DFT results

monoclinic Pd2AgGa8 [C2/m, no. 12] by DFT-r2SCAN → plasma energy ħω_p 5.13 eV, square root of the mean-square Fermi velocity 8.41 ×10⁵ m/s, ρ·λ 16.7 ×10⁻¹⁶ Ω m², lowest Drude plasma frequency 4.47 eV, ħω_p (max) 5.72 eV, ρλ along the most favorable axis 13.9 ×10⁻¹⁶ Ω m²